Simulation summary

When a Cl atom occupying a S lattice site in monoclinic Rb6InP3S14 (C2/c) (Wyckoff position 8f (0.07, 0.05, 0.35)) is calculated with r²SCAN+rVV10 with HSE06 band edges, the zero phonon line (hole capture at charge 0) is 1.59 eV and the classical barrier to nonradiative capture (hole capture at charge 0) is 0.02 eV. When a S self-interstitial in orthorhombic CdZnS2 (Pmc21) is calculated with r²SCAN with HSE06 band edges, the zero phonon line (electron capture at charge +1) is 2.08 eV, the relaxation energy (electron capture at charge +1) is 0.38 eV, the mean phonon energy (electron capture at charge +1) is 37 meV, the lower bound on the Huang Rhys factor (electron capture at charge +1) is 10.3, the classical barrier to nonradiative capture (electron capture at charge +1) is 1.91 eV and the emission peak if radiative (electron capture at charge +1) is 1.70 eV. We ran r²SCAN with HSE06 band edges on a B-on-Al antisite defect in monoclinic Al7BN8 (Cm) (Wyckoff site 2a, x = 0.52, y = 0, z = 0.0) (remark: further charges may be stable) and found that its zero phonon line (electron capture at charge +1) is 4.04 eV, its relaxation energy (electron capture at charge +1) is 1.14 eV, its mean phonon energy (electron capture at charge +1) is 79 meV, its lower bound on the Huang Rhys factor (electron capture at charge +1) is 14.5, its classical barrier to nonradiative capture (electron capture at charge +1) is 1.84 eV and its emission peak if radiative (electron capture at charge +1) is 2.90 eV. We ran r²SCAN with HSE06 band edges on Nb on Zr's site in Hf7ZrO16 (P1) and found that its zero phonon line (hole capture at charge 0) is 3.72 eV, its relaxation energy (hole capture at charge 0) is 0.92 eV, its mean phonon energy (hole capture at charge 0) is 73 meV, its lower bound on the Huang Rhys factor (hole capture at charge 0) is 12.5 and its emission peak if radiative (hole capture at charge 0) is 2.80 eV. When F on Te's site in Cd7ZnTe8 (F-43m) (site 16e at 0.38 0.38 0.38) is calculated with r²SCAN+rVV10 with HSE06 band edges, the zero phonon line (electron capture at charge 0) is 1.00 eV, the mean phonon energy (electron capture at charge 0) is 12 meV and the classical barrier to nonradiative capture (electron capture at charge 0) is 0.11 eV. We ran r²SCAN+rVV10 with HSE06 band edges on a Zn self-interstitial in zinc-blende ZnTe and found that its zero phonon line (hole capture at charge 0) is 1.19 eV, its relaxation energy (hole capture at charge 0) is 0.18 eV, its mean phonon energy (hole capture at charge 0) is 19 meV, its lower bound on the Huang Rhys factor (hole capture at charge 0) is 9.4, its classical barrier to nonradiative capture (hole capture at charge 0) is 1.43 eV and its emission peak if radiative (hole capture at charge 0) is 1.01 eV. We ran r²SCAN with HSE06 band edges on a F atom occupying an O lattice site in monoclinic strontium pyrovanadate (Sr2V2O7) (C2/m) (on the 4i (0.37, 0, 0.71) site) (remark: further charges may be stable) and found that its zero phonon line (hole capture at charge 0) is 3.10 eV, its relaxation energy (hole capture at charge 0) is 1.07 eV, its mean phonon energy (hole capture at charge 0) is 85 meV, its lower bound on the Huang Rhys factor (hole capture at charge 0) is 12.6 and its emission peak if radiative (hole capture at charge 0) is 2.03 eV. We ran r²SCAN with HSE06 band edges on a Sn-on-Cu antisite defect in stannite Cu2BeSnS4 (remark: further charges may be stable) and found that its zero phonon line (electron capture at charge +2) is 0.86 eV, its relaxation energy (electron capture at charge +2) is 0.46 eV, its mean phonon energy (electron capture at charge +2) is 32 meV, its classical barrier to nonradiative capture (electron capture at charge +2) is 0.09 eV, its emission peak if radiative (electron capture at charge +2) is 0.41 eV and its emission width at 300 K (electron capture at charge +2) is 0.38 eV.